MgCoO2 [P3m1] by DFT (LDA) (remark: not the ground state) -> magnetic moment per formula unit 2.94 μB
Zr-Ti-Mn-Al compound ZrTiMnAl3 [No. 186] by DFT (r2SCAN) -> magnetic moment per formula unit 0.00 μB
nickel hydride Ni2H [No. 166] by BLYP -> total magnetic moment 0.37 μB/formula unit
iron cobalt zirconium oxide Fe3CoZr2O8 [No. 15] by PBE+U (remark: another spin order may be lower) -> net moment 0.99 μB/formula unit
Li2BaPt [Pmmn] by DFT (r2SCAN) -> magnetic moment per formula unit 0.00 μB
gallium aluminum phosphide GaAlP2 [No. 156] by r²SCANh -> magnetic moment per formula unit 0.00 μB
delafossite-type CuNdO2 by optB86b-vdW (remark: 4f moments left out) -> magnetic moment 0.00 μB per formula unit
Ni4As3P2 [No. 187] by DFT (r2SCAN) -> total magnetic moment per formula unit 0.00 μB